First-principles data

## PbGeSeS3 (space group P1)
DFT-PBE results
unit cell volume (Z = 1): 180.9 Å³

## CrF3·2H2O (space group P21/c)
r²SCAN+U+rVV10 results
cell volume: 341.6 Å³
number of formula units Z: 4

## InBrCl2 (space group P1)
HSE06+D3 results
unit cell volume (Z = 2): 235.2 Å³
volume per atom: 29.40 Å³

## Fe2P-type Pt2Ge
PET-OMat-S (machine-learned potential) results
unit cell volume (Z = 3): 143.1 Å³
volume per atom: 15.90 Å³

## argutite (GeO2)
rigid-ion Morse (force field) results
unit-cell volume (6 atoms): 56.42 Å³

## LaYO2Te (space group I4mm)
DFT-r2SCAN results
cell volume V: 208.0 Å³
number of formula units Z: 2

## NaInO2 (space group R-3m)
DFT-HSE06 results
cell volume (hexagonal axes, 12 atoms): 149.0 Å³

## NiAlF5 (space group Immm)
r²SCAN+U results
unit cell volume (14 atoms): 158.8 Å³

## IrNi3GeSi3 (space group Pm)
SevenNet-l3i5 (machine-learned potential) results
unit cell volume (8 atoms): 105.4 Å³
volume per atom: 13.17 Å³

## PbSiGe2 (space group Pmm2)
GAM results
cell volume V (4 atoms): 112.8 Å³
volume per atom: 28.20 Å³

## LiMg2Mn3O8 (space group R3m)
PBE+U results
unit cell volume (hexagonal axes, Z = 3): 446.0 Å³
volume per atom: 10.62 Å³

## Pd (space group Fm-3m)
DFT-PBE results
volume of the conventional unit cell (4 atoms): 61.35 Å³